Calculated properties

When MoRh3Zn2 in P4/mmm is calculated with r²SCAN, the interband imaginary permittivity ε″ at 3 eV is 19 and the interband imaginary permittivity ε″ at 5 eV is 7.8.

We ran r2SCAN+rVV10 on CsMgInCl6 in P312 and found that its formation enthalpy is -1.9 eV atom⁻¹.